* monoclinic Ag2CaF6Pd in C2/m: r2SCAN + SOC (remark: The undoped crystal's own electrons and holes change the coefficient by 10 μV/K or more up to 10¹⁸ per cm³ at 900 K, and the second set's often at heavier doping and lower temperature too. Those values hang on the gap, and on giving electrons and holes the same relaxation time. r2SCAN usually makes a gap too narrow. HSE06 gives these bands a gap of 3.35 eV; The holes are so heavy that they may hop rather than move in bands, which the calculation assumes) ratio of electrical conductivity to relaxation time at 900 K without doping 0.00051 ×10¹⁸ per Ω m s
* tetragonal MoNb2Ti in P4/mmm: DFT-r2SCAN ħω_p 5.24 eV, Fermi-surface rms average of vF 3.80 ×10⁵ m/s, resistivity–mean free path product (ρλ) 7.43 ×10⁻¹⁶ Ω m², smallest principal plasma frequency 4.13 eV, largest intraband plasma frequency 5.72 eV, ρλ along the most favorable axis 6.26 ×10⁻¹⁶ Ω m²
* trigonal Ba3N8O6P6(0001) in P-3, half a plane of Ba termination above Ba and 3 O, from the bulk band edges: DFT-r2SCAN surface electron affinity (EA) -1.90 eV
* monoclinic I4In2Sr in C2/m, -1.6% biaxial strain in the (010) plane: r2SCAN+rVV10 calculated minimum direct band gap 2.622 eV
* orthorhombic NiTaZn in Pmma: DFT-r2SCAN ħω_p 4.25 eV, Fermi-surface rms average of vF 4.76 ×10⁵ m/s, resistivity–mean free path product (ρλ) 13.7 ×10⁻¹⁶ Ω m², smallest principal plasma frequency 2.19 eV, largest intraband plasma frequency 6.06 eV, ρλ along the most favorable axis 7.08 ×10⁻¹⁶ Ω m²
* monoclinic AgHoRaS3 in C2/m: r2SCAN+rVV10 minimum Ag–S interatomic distance 2.60 angstrom, minimum Ho–S interatomic distance 2.73 angstrom, minimum Ra–S interatomic distance 3.11 angstrom
* orthorhombic ErGePd2 in Pnma: DFT-r2SCAN absorptive part of the interband relative permittivity at 3 eV 12, absorptive part of the interband relative permittivity at 5 eV 7.3
* orthorhombic Au4Ba3Sb4 in Immm: r2SCAN+rVV10 bare intraband plasma frequency ħω_p 3.20 eV, minimum unscreened plasma energy over polarizations 2.14 eV, position of the lowest plasmon resonance 11.07 eV, total solar absorptance of an opaque surface 52 %, visible light transmittance of a 10 nm film 36 %, hyperbolic bandwidth 0.00 eV